vanadium sulfide (V5S4) (space group I4/m); PBEsol+DMFT; largest persistent d-electron local moment in the paramagnet: 0.243 μ_B; maximum short-time (τ = 0) d-shell moment: 1.856 μ_B